DFT results

r2SCAN predicts that SrPaF₆ (Fm3̄m) has a distance to the next conduction band of its spin of 0.00 eV, a distance to the conduction bottom of the other spin of 0.03 eV, a hole density of states mass of 31 m_e and an effective density of valence states at 300 K of 4.3e+21 per cm³.